Q: What does HSE06+D3 give for GaSi₃Se (R3m, no. 160)?
A: The unit cell volume (hexagonal axes) is 636.9 Å³ and the number of formula units Z is 6.

Task: estimate the DFT (r2SCAN) result for KSrMg₄ (F4̄3m, no. 216).
Answer: conventional cell volume 780.0 Å³ and number of formula units Z 4

Task: estimate the DFT-PBE result for Pr₄MnOs (I4̄m2, no. 119).
Answer: cell volume V (Z = 8) 1383 Å³

Task: estimate the PET-OMAD-S+D3(BJ) (machine-learned potential) result for La₂P₂SeS (Pnma, no. 62).
Answer: conventional cell volume 543.1 Å³, number of formula units Z 4 and volume per atom 22.63 Å³